According to r²SCAN+rVV10, VW8 (I4/mmm) has a formation energy of 0.0 eV per atom. According to OFR2, Pt7Al (Fm-3m) has a volume of 15 Å³ per atom. At the r2SCAN meta-GGA level, InGa3TiSb5 (R3m) (on the lattice of InGa3AlSb5) shows a magnetic moment of 0.1 μB per atom. According to HSEsol, a thin (10$\bar{1}$0)-oriented layer of CuRh$_3$Ti$_2$ (slab thickness ca. 7 Å, Miller indices {211} in the underlying cubic lattice, Mn substitution at the outermost Cu positions) has a work function of 3.9 eV. According to r²SCAN+rVV10, Zn(NH$_3$)CO$_3$ (Pna2$_1$) has a computed band gap of 4.3 eV. At the r2SCAN meta-GGA level, Al$_3$Ca$_2$Pt$_4$Zn (P$\bar{4}$m2) shows a states at the Fermi level of 0.36 per eV per atom. At the r²SCAN+rVV10 level, a film of hexagonal Be(10$\bar{1}$1) on tetragonal SrCu$_2$O$_2$(100) (remark: this method failed a lab check: work of separation) shows a work of separation of 1.36 J/m². At the r²SCAN shifted to the HSE06 gap level, IrLaO$_6$Sc (P$\bar{3}$1c) shows a refractive index at 589 nm (across c) of 2.94 and a refractive index at 589 nm (along c) of 2.77. At the vdW-DF-cx level, In$_2$SeTe (Fmmm) (under biaxial strain of -1.5% in the (010) plane) shows an energy relative to the unstrained cell of 2.840 meV/atom and a mean in-plane stress, positive in tension of -1.019 GPa. At the r²SCAN+rVV10 shifted to the HSE06 gap level, Mg5Te4Se (P3m1) shows a refractive index at long wavelengths of 2.24, an electronic permittivity of 5.03, a refractive index at 589 nm of 2.37, a birefringence at long wavelengths of 0.024, a birefringence at 589 nm of 0.034 and an onset of direct absorption at 1 per μm of 3.04 eV. At the r²SCAN+rVV10 level, AgTaS3 (Cmcm) shows a shear modulus of 40 GPa and a Young's modulus of 106 GPa. At the HSE06 hybrid DFT level, Sb$_3$SnZn$_3$ (R$\bar{3}$) shows a computed band gap with spin-orbit coupling of 0.00 eV. According to r²SCAN+rVV10, C$_{14}$H$_{10}$O$_4$Sn (P$\bar{1}$) has a volume of 11 Å³ per atom. According to r2SCAN meta-GGA, Nb2CoIrNi8 (P-4m2) (1 + 1 superlattice) has a density of 10.53 g/cm³, a mean distance to the nearest neighbour of 2.445 Å, a lattice constant a of 4.659 Å, a lattice constant c of 6.586 Å, a mean distance from Ir to its 16 nearest neighbours of 2.765 Å and a mean distance from Co to its 16 nearest neighbours of 2.757 Å. According to r2SCAN meta-GGA, the 193Ir Mössbauer spectrum of IrGa2Al (Cmcm) has an isomer shift against Ir metal (Ir) of 0.25 mm/s. According to r2SCAN meta-GGA, β-CN$_2$Sr has a mean longitudinal polar phonon of 48 meV.